Computed values

With r2SCAN+rVV10, we obtain for TaN(100) [Fm-3m] covered by ZrSiO4(110) [I41/amd] (remark: this method missed its lab check) a static permittivity of the film's bulk crystal along the normal of 12.5 and an electronic permittivity of the film's bulk crystal along the normal of 3.83.